- Hf$_4$Zn$_3$MgN$_8$ [C2]: PBEsol unit cell volume 429.2 Å³, number of atoms in the cell 32, volume per atom 13.41 Å³
- PbTi$_3$ [P6$_3$/mmc]: EAM (force field) volume of the unit cell 177.1 Å³, number of formula units Z 2